DFT results

Calculations on Au4PtPdCa (space group I-4m2) with r2SCAN+SOC yield a unit cell volume of 257.6 Å³, a number of atoms in the cell of 14 and a volume per atom of 18.40 Å³.
With r2SCAN+rVV10, we obtain for Th3SbN3F3 (space group R3m) a unit-cell volume (hexagonal axes) of 1094 Å³ and a number of formula units Z of 6.
Calculations on Ga2In4P3As3 (space group Cm) with r2SCAN meta-GGA yield a unit cell volume of 602.5 Å³ and a number of formula units Z of 2.
Calculations on ilmenite-type ZnGeO3 with HSE06 hybrid DFT yield a cell volume (hexagonal axes) of 297.4 Å³, a number of formula units Z of 6 and a volume per atom of 9.914 Å³.
Calculations on GaAgS2 (space group R3m) with r2SCAN meta-GGA yield a unit-cell volume (hexagonal axes, Z = 3) of 228.5 Å³ and a volume per atom of 19.04 Å³.
With r2SCAN+rVV10, we obtain for AlGa6PSb6 (space group Imm2) a unit cell volume of 760.2 Å³ and a number of formula units Z of 2.
Calculations on Sn6PtRu2 (space group P-3m1) with r2SCAN meta-GGA yield a volume of the conventional unit cell of 195.4 Å³ and a number of formula units Z of 1.
With DFT (PBEsol), we obtain for CoAg4Ni3 (space group Pm) (remark: doubtful) a conventional cell volume (8 atoms) of 109.1 Å³.
Calculations on YZrPb (space group P4/nmm) with HSE06 hybrid DFT yield a volume of the conventional unit cell (6 atoms) of 160.6 Å³.
Calculations on Ta2Si2CGe3 (space group Cmm2) with DFT (PBEsol) yield a conventional cell volume (16 atoms) of 274.7 Å³ and a volume per atom of 17.17 Å³.
Calculations on LiSbF2Br2 (space group Pmn21) with DFT (PBEsol) yield a unit-cell volume of 240.4 Å³ and a number of formula units Z of 2.
Calculations on AlPtRh2 (space group Cmmm) with r2SCAN meta-GGA yield a unit-cell volume of 112.2 Å³, a number of formula units Z of 2 and a volume per atom of 14.03 Å³.
With DFT (PBEsol), we obtain for Sr3Na3P2Sb (space group P-62m) a unit cell volume of 239.9 Å³ and a number of atoms in the cell of 9.
Calculations on Al5ScN6 (space group R32) with revPBE yield a unit cell volume (hexagonal axes) of 384.3 Å³ and a number of formula units Z of 3.
With DFT (PBEsol), we obtain for PdCo (space group Pmmn) a unit-cell volume (Z = 2) of 50.71 Å³.
With DFT (PBE), we obtain for AlGaAsSb (space group R3m) a unit-cell volume (hexagonal axes) of 324.3 Å³, a number of formula units Z of 3 and a volume per atom of 27.02 Å³.
Calculations on FeNb4Si3 (space group I4/mcm) with r2SCAN meta-GGA yield a volume of the unit cell of 483.2 Å³ and a number of formula units Z of 4.
With r2SCAN meta-GGA, we obtain for W3ScB4 (space group Pmm2) a cell volume V of 86.16 Å³, a number of atoms in the cell of 8 and a volume per atom of 10.77 Å³.
Calculations on ReZrS3Te (space group P3m1) with PBE+D3(BJ) yield a volume of the conventional unit cell (6 atoms) of 124.2 Å³.
With r2SCAN+rVV10, we obtain for MgSe (space group P42/mnm) a unit cell volume of 216.2 Å³ and a number of formula units Z of 4.
Calculations on Ga3NiLa3 (space group C2/m) with r2SCAN meta-GGA yield a unit cell volume (28 atoms) of 691.3 Å³.
With SG4, we obtain for RhMgBa2 (space group R3m) a unit-cell volume (hexagonal axes, Z = 3) of 456.5 Å³.
Calculations on LuLiI3 (space group P6322) with r2SCAN+rVV10 yield a unit cell volume (10 atoms) of 321.8 Å³ and a volume per atom of 32.18 Å³.
Calculations on Sn3AlInN4 (space group P1) with r2SCAN+rVV10 yield a volume of the unit cell of 564.8 Å³ and a number of atoms in the cell of 36.
With r2SCAN meta-GGA, we obtain for IrRuFe2 (space group Fm-3m) a unit-cell volume (16 atoms) of 211.0 Å³.
Calculations on Ca3PuO6 (space group R-3) with r2SCAN+U yield a conventional cell volume (hexagonal axes, 60 atoms) of 901.2 Å³ and a volume per atom of 15.02 Å³.
With DFT (PBEsol), we obtain for Pb7SnS4Se4 (space group Cmmm) a unit cell volume (32 atoms) of 855.5 Å³.
Calculations on Mo4Nb5Ti2 (space group C2/m) with r2SCAN meta-GGA yield a unit cell volume of 369.4 Å³ and a number of atoms in the cell of 22.
Calculations on GaInAlScO6 (space group R3) with DFT (PBEsol) yield a unit cell volume (hexagonal axes) of 316.7 Å³ and a number of formula units Z of 3.
With DFT (PBEsol), we obtain for GaIn2ScN4 (space group Cmmm) a cell volume of 184.2 Å³ and a number of formula units Z of 2.
With MEAM (force field), we obtain for α-Co a volume of the conventional unit cell (2 atoms) of 22.10 Å³.
Calculations on Al2FeTa (space group P3m1) with r2SCAN meta-GGA yield a cell volume of 174.4 Å³ and a number of formula units Z of 3.